| compound | space group | theory | formation energy [eV/atom] |
|---|---|---|---|
| KCaInSe3 | Cmcm | r2SCAN+rVV10 | -1.46 |